Task: estimate the DFT (r2SCAN) result for Ca₂ZnGa₃ [P6̄m2].
Answer: unit cell volume 130.3 Å³ and number of formula units Z 1